DFT results

SrTeO₃ [P2₁/c, monoclinic] | DFT (r2SCAN) | rigidity modulus: 28.2 GPa | modulus of elasticity in tension: 70.7 GPa | Poisson's ratio σ: 0.25 | crystallographic density Dx: 5.09 g/cm³ | K: 46.4 GPa | universal anisotropy factor AU: 1.2 [experiment: SrTeO3 (phase not stated): density = 4.82 g/cm³]